hexagonal VW4NbC6 (space group P-6m2, #187); DFT (PBEsol) (remark: without LO-TO splitting); ω_max(Γ): 748 1/cm
YTaO4 (space group P21/c); r2SCAN meta-GGA (remark: without LO-TO splitting); ω_max(Γ): 869 1/cm; vs experiment: YTaO4 (M fergusonite (monoclinic)): highest zone-centre phonon = 825 cm⁻¹ (Raman-active modes only, Raman spectroscopy)
tetragonal TlMgSb (space group P4/nmm, #129); DFT-LDA (remark: without LO-TO splitting); ω_max(Γ): 239 1/cm
cubic Ga4Mn4WCr3Mo4 (space group P-43m, #215); SevenNet-l3i5 (machine-learned potential) (remark: without LO-TO splitting); ω_max(Γ): 279 1/cm
rhombohedral NiPtHf2Ge2 (space group R3m, #160), lattice fixed to that of Ti2PtNiGe2; MACE-MPA-0 (machine-learned potential) (remark: without LO-TO splitting); ω_max(Γ): 276 1/cm
trigonal CuAg2Pt3 (space group P-3m1, #164), [11-20] axis strained uniaxially by -1%; PET-MAD-S 1.6 (machine-learned potential) (remark: without LO-TO splitting); ω_max(Γ): 236 1/cm
tetragonal NbF4 (space group I4/mmm, #139), [100] axis strained uniaxially by -1%; rVV10 (remark: without LO-TO splitting); ω_max(Γ): 589 1/cm
CsBiS2 (space group R3m); DFT (PBEsol) (remark: without LO-TO splitting); ω_max(Γ): 249 1/cm
cubic NiMn2Cr (space group Fm-3m, #225), (001)-plane biaxial strain: +3.6%, cell clamped out of plane; r2SCAN meta-GGA (remark: without LO-TO splitting); ω_max(Γ): 276 1/cm
orthorhombic InScY2N4 (space group Pmm2, #25); MACE-MPA-0+D3(BJ) (machine-learned potential) (remark: without LO-TO splitting); ω_max(Γ): 557 1/cm
Mn2Pt3 (space group I4/mmm); MACE-MPA-0 (machine-learned potential) (remark: not the ground state; without LO-TO splitting); ω_max(Γ): 241 1/cm
tetragonal Ir2SrGe2 (space group I4/mmm, #139); r2SCAN meta-GGA (remark: without LO-TO splitting); ω_max(Γ): 245 1/cm
FePd2Cu (space group P4/mmm), -0.75% uniaxial strain along [001]; MACE-MPA-0 (machine-learned potential) (remark: without LO-TO splitting); ω_max(Γ): 232 1/cm
CdPb3S3Se (space group R3m), on the lattice of CdHg3S3Se; r2SCAN meta-GGA (remark: doubtful: a control may not isolate what it is meant to, or may not be quite as described; without LO-TO splitting); ω_max(Γ): 316 1/cm
2H-NbSe2 (space group P63/mmc); r2SCAN+rVV10 (remark: without LO-TO splitting); ω_max(Γ): 300 1/cm
orthorhombic Ni2La3BaO8 (space group Amm2, #38); r2SCAN+U (remark: has imaginary modes; without LO-TO splitting); ω_max(Γ): 639 1/cm
trigonal Sc3GeS2 (space group P-3m1, #164); PET-OMAD-S (machine-learned potential) (remark: without LO-TO splitting); ω_max(Γ): 328 1/cm
FeAl2O4 (space group I41/amd); r2SCAN+U (remark: without LO-TO splitting); ω_max(Γ): 784 1/cm
Au3Li (space group Pm-3m), on the lattice of Au3Cu; DFT (PBEsol) (remark: without LO-TO splitting); ω_max(Γ): 307 1/cm
trigonal ordered MoSe1.5S0.5 (space group P3m1, #156); r2SCAN+rVV10 (remark: without LO-TO splitting); ω_max(Γ): 437 1/cm
K2MnNb6Cl18 (space group R-3); r2SCAN+U (remark: without LO-TO splitting); ω_max(Γ): 369 1/cm
SrPbCu2As2 (space group P-3m1); DFT (PBEsol) (remark: without LO-TO splitting); ω_max(Γ): 211 1/cm
tetragonal BiIn (space group P4/nmm, #129), biaxially strained by +1.6% in the (001) plane; rev-vdW-DF2 (remark: without LO-TO splitting); ω_max(Γ): 107 1/cm
Cs2Al2Sb2O7 (space group P-3m1); r2SCAN meta-GGA (remark: without LO-TO splitting); ω_max(Γ): 1018 1/cm